Fe2TiO5 [Cc]
functional: a study of an altermagnet's splitting in HSE06 (with r2SCAN+U's k-mesh correction)
remark: from a coarse k-mesh
average altermagnetic spin splitting (HSE06): 0.059 eV

RuO(PO4) [C2/c]
functional: a test of r2SCAN's magnetic order (no splitting calculated)
remark: not an altermagnet
average altermagnetic spin splitting (HSE06): 0.000 eV

Ni6FeO7 [C2/c]
functional: HSE06
average altermagnetic spin splitting (HSE06): 0.344 eV